First-principles data

[a learned potential, quasi-harmonic to first order, at constant pressure, on a structure that the potential relaxed and DFT didn't] RhPSe [P213, cubic]: Cp at 300 K (MLIP) = 65.4 J/(mol K)
[a learned potential, quasi-harmonic to first order, at constant pressure, on a structure that the potential relaxed and DFT didn't] Bi3PdZr5 [P63/mcm, hexagonal]: Cp at 300 K (MLIP) = 220.5 J/(mol K)
[a learned potential, quasi-harmonic to first order, at constant pressure, on a structure that the potential relaxed and DFT didn't] ScAuO2 [R-3m, rhombohedral]: Cp at 300 K (MLIP) = 79.2 J/(mol K)
[a learned potential, quasi-harmonic to first order, at constant pressure, on a structure that the potential relaxed and DFT didn't] Bi2Au3Y3Sb2 [I213, cubic]: Cp at 300 K (MLIP) = 248 J/(mol K)
[a learned potential, quasi-harmonic to first order, at constant pressure, on a structure that the potential relaxed and DFT didn't] Al6YSiP8 [P3m1, trigonal]: Cp at 300 K (MLIP) = 334 J/(mol K)
[PET-OMAD, quasi-harmonic to first order, at constant pressure (on a structure that the potential relaxed and DFT didn't)] Au4Hg3 [R-3m]: Cp at 300 K (MLIP) = 181.3 J/(mol K)
[a learned potential, quasi-harmonic to first order, at constant pressure, on a structure that the potential relaxed and DFT didn't] CaPrPdZn3 [Cm]: Cp at 300 K (MLIP) = 148.8 J/(mol K)
[a learned potential, quasi-harmonic to first order, at constant pressure, on a structure that the potential relaxed and DFT didn't] Mg4Rh6AlP6 [Im-3m]: Cp at 300 K (MLIP) = 384 J/(mol K)
[PET-OMAD, quasi-harmonic to first order, at constant pressure (on a structure that the potential relaxed and DFT didn't)] ScTl [Pm-3m]: Cp at 300 K (MLIP) = 50.0 J/(mol K)
[a learned potential, quasi-harmonic to first order, at constant pressure, on a structure that the potential relaxed and DFT didn't] Ga4Au2Li [R-3m, rhombohedral]: Cp at 300 K (MLIP) = 171.5 J/(mol K)
[PET-OMat, quasi-harmonic to first order, at constant pressure, on a structure that the potential relaxed and DFT didn't] Ni2Pa [Fd-3m, cubic]: Cp at 300 K (MLIP) = 74.4 J/(mol K)
[PET-OMAD, quasi-harmonic to first order, at constant pressure (on a structure that the potential relaxed and DFT didn't)] AlCuO2 [R-3m, rhombohedral]: Cp at 300 K (MLIP) = 72.4 J/(mol K)